Calculated properties

When NdTeF [P4/nmm] is calculated with r²SCAN, the cell volume V is 134.8 Å³ and the number of formula units Z is 2. We ran PET-OMAD-S (machine-learned potential) on MgYPdAu [F4̄3m] and found that its unit cell volume is 307.2 Å³, its number of formula units Z is 4 and its volume per atom is 19.20 Å³. We ran optB88-vdW on HfIn₂Al [I4̄m2] and found that its unit cell volume is 166.6 Å³ and its number of formula units Z is 2. We ran Stillinger-Weber (force field) on Hg5Se4Te [P3m1] and found that its unit cell volume is 583.8 Å³ and its number of atoms in the cell is 20. We ran r2SCAN+rVV10 on aragonite-type AmBO₃ and found that its unit-cell volume (Z = 4) is 229.2 Å³. When AlB3P4 [Imm2] is calculated with GFN1-xTB (tight binding), the cell volume (16 atoms) is 300.6 Å³. We ran mBEEF on SrLiCu2 [R-3m] and found that its volume of the unit cell (hexagonal axes) is 258.2 Å³ and its number of atoms in the cell is 12. When COS [R3m] is calculated with rVV10, the unit cell volume (hexagonal axes) is 181.8 Å³ and the number of atoms in the cell is 9.